Computed values

Calculations on Hf3GeP2 (space group Immm, orthorhombic) with r²SCAN yield a DOS at the Fermi level (SOC included) of 0.35 per eV per atom. Calculations on Mn2Ge (space group P6_3/mmc, hexagonal) (no spin) with HSE yield a calculated VBM–CBM gap of 0.00 eV. With r²SCAN, we obtain for ZrPd9Sn2 (space group P4/mmm, tetragonal) a Sn 5p orbital occupancy per atom of 2.4 and a DOS-weighted average of E − E_F over occupied Sn 5p states of -4.43 eV. With r2SCAN+rVV10, we obtain for SnGeTe3 (space group R-3) a density of states N(E) averaged over approximately E_F ± 0.2 eV of 0.327 states/eV per atom.